formula; theory; interfacial spacing d [Å]
interface between osmium(0001) and yttrium orthosilicate (001); r2SCAN+rVV10; 2.23